DFT results

r2SCAN+U predicts that GaMoO3 (space group C2/c) has an energy above the convex hull of 92 meV/atom and a volumetric mass density of 5.46 g/cc. HSE06 gives C12H14BiBr5N2 (space group P2_1/c) a theoretical minimum direct energy gap of 2.21 eV, a theoretical E_gap with SO coupling of 1.78 eV and a theoretical Eg^dir (with SOC) of 1.78 eV. HSE06 predicts that C38H32F2N2Si2 (space group P-1) has a theoretical electronic band gap of 2.94 eV. GAM predicts that Pd5SnSe2 (space group I4/mmm) (under biaxial strain of +1.5% in the (001) plane) has a near-Fermi-level density of states (DOS, window half-width ≈ 0.2 eV) of 0.491 states/eV per atom. r²SCAN gives CaSc5Au6 (space group Immm) an unscreened plasma energy of the conduction electrons of 4.48 eV, a lowest principal unscreened plasma frequency of 3.99 eV, a lowest plasmon energy of 11.88 eV, a Q_LSP (−ε′/ε″) at 633 nm of 0.56, a solar absorptance at zero transmittance of 40 % and a visible transmittance T_vis at a film thickness of 10 nm of 56 %. r²SCAN gives the (010) facet of ZrIr2Pd2 (space group Cmmm) a specific surface energy of 1.44 J m⁻². SevenNet-l3i5 (machine-learned potential) gives BaPdInSn2 (space group I4mm) a lowest zone-center optical phonon frequency (negative if imaginary) of 48.82 cm⁻¹. GGA-PBEsol predicts that NbTaC2 (space group R-3m) has a basal-plane ρe-ph at 300 K of 17.43 μΩ cm, a c-axis electron-phonon resistivity at 300 K of 19.30 μΩ cm, an EPC constant λ of 0.755 and an electronic mean free path at T = 300 K of 4.450 nm.